First-principles data

crystal  symmetry  method  ε$_{2}$^inter(3 eV)  ε$_{2}$^inter(5 eV)
AlZn$_{3}$Cu$_{4}$  I4/mmm  DFT (r2SCAN)  16  4.8